DFT results

| compound | symmetry | system | theory | remark | result |
|---|---|---|---|---|---|
| KNaZnO2 | C2/c | - | r2SCAN meta-GGA | - | electric field gradient Vzz at O -3.59 ×10²¹ V/m²; O-site field-gradient asymmetry parameter 0.77; magnitude of CQ(O) 2.22 MHz; highest O NQR frequency 0.612 MHz |
| FeC4PH12Br4 | F-43m | - | r²SCAN+rVV10 | - | m*_DOS (electrons) 11 m₀; CB effective density of states at 300 K 8.9e+20 cm⁻³; separation between the lowest conduction band and the next one of the same spin 0.00 eV; hole effective mass mp* 2.1 m₀; hole DOS effective mass 5.8 m₀; NV (300 K) 3.5e+20 cm⁻³ |
| Nb2VMo8 | P1 | - | r2SCAN meta-GGA | - | width of the hyperbolic region 0.00 eV; average interband dielectric loss factor ε″ over the 800–2500 nm band 39 |
| TaW2B6 | R-3m | -1.5% uniaxial strain along [11-20], other dimensions held | GGA-PBEsol | - | softest optical mode frequency at q = 0 (negative if unstable) 112.2 cm⁻¹ |
| Cu2CoGa | F-43m | - | r2SCAN meta-GGA | - | bare plasma frequency ωpl 5.30 eV; Fermi-surface rms average of vF 6.32 ×10⁵ m/s; λ × ρ0 11.9 ×10⁻¹⁶ Ω m² |
| reidite (zirconium silicate) | I41/a | Al_Si center, in the growth that favours it most | r²SCAN with HSE06 band edges | - | formation energy with the Fermi level at midgap -0.28 eV |
| RbTlMgI4 | P21/m | - | r²SCAN+rVV10 | - | per-atom electron population of the occupied Rb(4p) states 6.0; barycentre of the filled part of the Rb 4p band referenced to the valence band edge Ev -10.02 eV; per-atom electron population of the occupied Tl(6s) states 2.0; barycentre of the filled part of the Tl 6s band referenced to the valence band edge Ev -3.77 eV; per-atom electron population of the occupied Tl(6p) states 0.9; per-atom electron population of the occupied I(5p) states 5.6 |
| MgNiO3 | Pnma | - | r²SCAN+U | - | formation energy relative to the convex hull 172 meV atom⁻¹; crystallographic density Dx 4.96 g/cm^3 |
| TlPF6 | R-3m | -0.8% biaxial strain in the (0001) plane | r2SCAN meta-GGA | - | softest optical mode frequency at q = 0 (negative if unstable) -46.63 cm⁻¹; mean high-frequency relative permittivity 2.241; mean long-wavelength refractive index 1.497; birefringence Δn (ne − no) 0.024 |
| Y8N7 | Fm-3m | - | r2SCAN meta-GGA | - | atomic volume 15.8 Å³ per atom |
| ZnTiSn(PO4)3 | R3c | - | HSE06 hybrid DFT | - | calculated band gap 2.20 eV |
| YAgSeS | P21 | - | r2SCAN meta-GGA | - | Ag a-axis RMS displacement at 298 K 0.189 Å; u_rms(Ag) along b at 298 K 0.130 Å; √⟨u_c²⟩ of Ag at 298 K 0.129 Å; Y a-axis RMS displacement at 298 K 0.093 Å; u_rms(Y) along b at 298 K 0.097 Å; √⟨u_c²⟩ of Y at 298 K 0.097 Å |
| Y3Co7Zn2 | R-3m | - | r2SCAN meta-GGA | - | volume dependence of the magnetic moment, ∂ln m/∂ln V 0.91; bulk modulus (K) 114 GPa |
| monoclinic Li3TaO4(001) on top of cubic InP(100) | - | - | r²SCAN+rVV10 | - | work of separation 0.898 J/m^2; shortest interatomic distance across the interface 2.14 Å; interface dipole Δ -0.166 eV |
| Pm-3m RuAl(100) on R-3m KPrTe2(10-14) | - | - | r²SCAN+rVV10 | this method failed a lab check: work of separation | work of separation 1.98 J/m^2 |
| MnAu2F8 | P21/c | - | r²SCAN+U | - | elastic tensor component C46 0.1 GPa |
| chalcopyrite ZnSiAs2 | I-42d | (110) surface, ending in ZnSiAs2 over ZnSiAs2, from the bulk band edges | r2SCAN meta-GGA | - | surface ionisation energy 5.19 eV |
| TiPdZnAl | F-43m | (110) surface, 8.7 Å film | optB86b-vdW | - | vacuum work function 4.64 eV |
| BaAu2Ge2 | P4/nmm | - | r2SCAN meta-GGA | - | bulk modulus K 74 GPa |
| La2MnIr3As4 | P-4m2 | - | r2SCAN meta-GGA | - | N(EF) with SOC 0.38 per eV per atom |
| Sc6IrP2 | P-62m | - | r2SCAN meta-GGA | - | modulus of elasticity in shear 45.4 GPa; modulus of elasticity in tension 118 GPa; negative ratio of transverse to axial strain 0.30; crystallographic density Dx 4.99 g/cm^3; bulk modulus (K) 97.2 GPa; universal elastic anisotropy index 0.49 |
| FePbGe | Ima2 | - | MS-PBEl | - | density of states within about 0.4 eV of the Fermi energy 0.687 states/eV per atom; spin polarization P close to the Fermi level -31.73 %; maximum local spin moment 2.574 μB |
| ErCuS2 | Pnma | - | r2SCAN meta-GGA | - | Er a-axis RMS displacement at 298 K 0.088 Å; u_rms(Er) along b at 298 K 0.082 Å; √⟨u_c²⟩ of Er at 298 K 0.093 Å; Cu a-axis RMS displacement at 298 K 0.132 Å; u_rms(Cu) along b at 298 K 0.138 Å; √⟨u_c²⟩ of Cu at 298 K 0.117 Å |
| SiAsS glass (atomic ratio Si:As:S = 7:14:79) | - | - | r²SCAN+D3 | a learned potential made the glass | per-atom formation energy -0.119 eV per atom |
| ZnSeO3 | Pnma | Pm on Zn's site, in the growth that favours it most | r²SCAN with HSE06 band edges | - | energy of formation for net charge +1 with the electron chemical potential at the VBM -0.38 eV; energy of formation for net charge 0 with the electron chemical potential at the VBM 3.46 eV; energy of formation for net charge -1 with the electron chemical potential at the VBM 6.04 eV |
| LaRh2Si2 | I4/mmm | - | r2SCAN meta-GGA | - | superconducting gap Δ 0.088 meV; λL 58 nm; superconducting coherence length 780 nm; renormalized Sommerfeld coefficient γ0(1 + λep) 8.7 mJ/(K² mol of formula units); total DOS at the Fermi level (both spins) 0.51 per eV per atom; ħω_p 4.1 eV |
| Rb3La3PuO8 | R-3m | - | r²SCAN+U | - | average Bader volume per Rb atom 26.3 Å^3; average Bader volume per La atom 20.0 Å^3; average Bader volume per Pu atom 16.8 Å^3; average Bader volume per O atom 17.6 Å^3 |
| La3Rh3Ga2 | Cmcm | - | r2SCAN meta-GGA | - | per-atom electron population of the occupied Ga(4s) states 1.1; band center ε_4s − EF of occupied Ga states -6.67 eV; per-atom electron population of the occupied Ga(4p) states 1.9; band center ε_4p − EF of occupied Ga states -2.80 eV |
| NbW8 | I4/mmm | (100) surface, 19.0 Å film | GGA-PBEsol | - | vacuum work function 4.43 eV |
| BaSnTeO6 | P-31c | - | r2SCAN meta-GGA | - | VB1–VB2 splitting 0.00 eV |
| Y2Mg3Ag2 | C2/m | - | r2SCAN meta-GGA | - | bare conduction-electron plasma energy Ep 3.98 eV; minimum unscreened ħω_p over polarizations 2.85 eV; lowest plasmon energy 11.03 eV; −ε′/ε″ (633 nm) 0.61; αs (opaque sample) 34 %; visible light transmittance of a 10 nm film 32 % |
| Y5AgZn2 | I4/mcm | - | r2SCAN meta-GGA | - | average Bader volume per Y atom 20.9 Å^3; average Bader volume per Ag atom 41.9 Å^3; average Bader volume per Zn atom 30.9 Å^3 |